Computed values

* BaMoO4 (space group P2_1/m, #11), valence-band holes: r2SCAN with spin–orbit coupling Seebeck coefficient (1e+18 cm⁻³ doping, 900 K) 838 μV/K, Seebeck coefficient (1e+19 cm⁻³ doping, 900 K) 640 μV/K, Seebeck coefficient (1e+20 cm⁻³ doping, 900 K) 441 μV/K, Seebeck coefficient (1e+21 cm⁻³ doping, 900 K) 242 μV/K
* LaCuOTe (space group P4/nmm), electrons: r2SCAN with spin–orbit coupling Seebeck coefficient (1e+18 cm⁻³ doping, 900 K) -602 μV/K, Seebeck coefficient (1e+19 cm⁻³ doping, 900 K) -406 μV/K, Seebeck coefficient (1e+20 cm⁻³ doping, 900 K) -227 μV/K, Seebeck coefficient (1e+21 cm⁻³ doping, 900 K) -133 μV/K
* AlF6InZn (space group Imma, #74), valence-band holes: HSE06 with spin–orbit coupling (remark: The holes are so heavy that they may hop rather than move in bands, which the calculation assumes) Seebeck coefficient (1e+18 cm⁻³ doping, 900 K) 824 μV/K, Seebeck coefficient (1e+19 cm⁻³ doping, 900 K) 625 μV/K, Seebeck coefficient (1e+20 cm⁻³ doping, 900 K) 427 μV/K, Seebeck coefficient (1e+21 cm⁻³ doping, 900 K) 224 μV/K
* ordered GaSe0.75S0.25 (space group P6_3mc, #186), valence-band holes: HSE06 with spin–orbit coupling Seebeck coefficient (1e+18 cm⁻³ doping, 900 K) 592 μV/K, Seebeck coefficient (1e+19 cm⁻³ doping, 900 K) 394 μV/K, Seebeck coefficient (1e+20 cm⁻³ doping, 900 K) 197 μV/K
* N6Zn (space group P2_1/c, #14), valence-band holes: r2SCAN with spin–orbit coupling Seebeck coefficient (1e+18 cm⁻³ doping, 900 K) 798 μV/K, Seebeck coefficient (1e+19 cm⁻³ doping, 900 K) 600 μV/K, Seebeck coefficient (1e+20 cm⁻³ doping, 900 K) 401 μV/K, Seebeck coefficient (1e+21 cm⁻³ doping, 900 K) 207 μV/K
* AgBiMo2O8 (space group I-4), electrons: r2SCAN with spin–orbit coupling Seebeck coefficient (1e+18 cm⁻³ doping, 900 K) -755 μV/K, Seebeck coefficient (1e+19 cm⁻³ doping, 900 K) -556 μV/K, Seebeck coefficient (1e+20 cm⁻³ doping, 900 K) -359 μV/K, Seebeck coefficient (1e+21 cm⁻³ doping, 900 K) -167 μV/K
* AgGeNbO5 (space group C2/c), electrons: r2SCAN with spin–orbit coupling Seebeck coefficient (1e+18 cm⁻³ doping, 900 K) -728 μV/K, Seebeck coefficient (1e+19 cm⁻³ doping, 900 K) -530 μV/K, Seebeck coefficient (1e+20 cm⁻³ doping, 900 K) -336 μV/K, Seebeck coefficient (1e+21 cm⁻³ doping, 900 K) -160 μV/K
* PbSn3Te4 (space group Pm-3m, #221), conduction-band electrons: HSE06 with spin–orbit coupling Seebeck coefficient (1e+18 cm⁻³ doping, 900 K) 71 μV/K, Seebeck coefficient (1e+19 cm⁻³ doping, 900 K) 44 μV/K, Seebeck coefficient (1e+20 cm⁻³ doping, 900 K) -108 μV/K, Seebeck coefficient (1e+21 cm⁻³ doping, 900 K) -119 μV/K
* Cs2F6Ge (space group Fm-3m, #225), valence-band holes: HSE06 with spin–orbit coupling (remark: The holes are so heavy that they may hop rather than move in bands, which the calculation assumes) Seebeck coefficient (1e+18 cm⁻³ doping, 900 K) 1007 μV/K, Seebeck coefficient (1e+19 cm⁻³ doping, 900 K) 810 μV/K, Seebeck coefficient (1e+20 cm⁻³ doping, 900 K) 612 μV/K, Seebeck coefficient (1e+21 cm⁻³ doping, 900 K) 416 μV/K
* KTe2Y (space group R-3m, #166), valence-band holes: HSE06 with spin–orbit coupling Seebeck coefficient (1e+18 cm⁻³ doping, 900 K) 560 μV/K, Seebeck coefficient (1e+19 cm⁻³ doping, 900 K) 363 μV/K, Seebeck coefficient (1e+20 cm⁻³ doping, 900 K) 183 μV/K, Seebeck coefficient (1e+21 cm⁻³ doping, 900 K) 68 μV/K
* AuGeLa (space group P6_3mc, #186), valence-band holes: r2SCAN with spin–orbit coupling (remark: The undoped crystal's own electrons and holes change the coefficient by 10 μV/K or more up to 10²⁰ per cm³ at 300 K, up to 10²⁰ at 600 K and up to 10²¹ at 900 K, and the second set's often at heavier doping and lower temperature too. Those values, of which some even have their sign reversed, hang on the overlap, and on giving electrons and holes the same relaxation time. r2SCAN can close a real gap) Seebeck coefficient (1e+18 cm⁻³ doping, 900 K) -7 μV/K, Seebeck coefficient (1e+21 cm⁻³ doping, 900 K) 23 μV/K
* AlH6Pr (space group R-3m, #166), valence-band holes: r2SCAN with spin–orbit coupling Seebeck coefficient (1e+18 cm⁻³ doping, 900 K) 759 μV/K, Seebeck coefficient (1e+19 cm⁻³ doping, 900 K) 561 μV/K, Seebeck coefficient (1e+20 cm⁻³ doping, 900 K) 365 μV/K, Seebeck coefficient (1e+21 cm⁻³ doping, 900 K) 189 μV/K